Calculated properties

r2SCAN+rVV10 run on RbK2CuS2 (C2/c) finished: main component V_zz of the copper EFG tensor = -11.31 10²¹ V/m², Cu quadrupolar asymmetry parameter η_Q = 0.02, ⁶³Cu NQR frequency = 30.08 MHz, ⁶³Cu quadrupole coupling constant = 60.16 MHz